DFT results

crystal & symmetry & functional & result \\
\hline
tetragonal intermetallic In$_{5}$Bi$_{3}$ & I4/mcm & DFT-LDA & magnetic moment 0.00 μB per formula unit \\
cubic intermetallic HfZrFe$_{4}$ & F$\bar{4}$3m & r2SCAN meta-GGA & net magnetic moment per f.u. 7.24 Bohr magnetons \\
KNaFeF4 & I4mm & r2SCAN meta-GGA & total spin moment 0.00 μB/formula unit \\
tetragonal intermetallic Sc$_{2}$In$_{3}$Pb$_{3}$ & P$\bar{4}$m2 & r2SCAN meta-GGA & magnetic moment 0.00 μB per formula unit \\